Simulation summary

rigid-ion Morse (force field) predicts that Sr3SnTi2O9 (Cmmm) has a conventional cell volume (Z = 2) of 375.8 Å³.

r2SCAN meta-GGA predicts that zinc-blende germanium carbide (#216) has a conventional cell volume (Z = 4) of 95.76 Å³.

revPBE+D3 gives Ruddlesden-Popper strontium orthotitanate a conventional cell volume of 190.3 Å³, a number of formula units Z of 2 and a volume per atom of 13.59 Å³.

GGA-PBE predicts that Al<sub>8</sub>Cu<sub>4</sub>Lu (#139) has a conventional cell volume (Z = 2) of 396.1 Å³ and a volume per atom of 15.23 Å³.